| crystal | space group | functional | result |
|---|---|---|---|
| UBr2F | R3m | r²SCAN+rVV10 | uranium site moment 2.51 Bohr magnetons |
| Au4AgCu3 | Pmma | DFT (r2SCAN) | imaginary dielectric function ε_2 (interband only) at 3 eV 7.5; imaginary dielectric function ε_2 (interband only) at 5 eV 4.3 |